Calculated properties

When GaAsSe in P-3m1 is calculated with r2SCAN with spin-orbit coupling, the signed inversion gap at the r2SCAN level (positive if normal, negative if inverted) is 0.06 eV.